[MACE-MPA-0 (machine-learned potential)] Sn3Ge5 in Cm, biaxially strained by +3% in the (001) plane: softest optical mode frequency at q = 0 (negative if unstable) = 46.18 1/cm
[PBEsol] Au2BaP4 in I4/mmm: softest optical mode frequency at q = 0 (negative if unstable) = 13.29 1/cm, ρ_ph(300 K) in the ab plane = 239.5 uOhm cm, phonon-limited resistivity along the c axis at 300 K = 99.21 uOhm cm, electron-phonon coupling parameter = 1.304, electron MFP at 300 K = 2.801 nm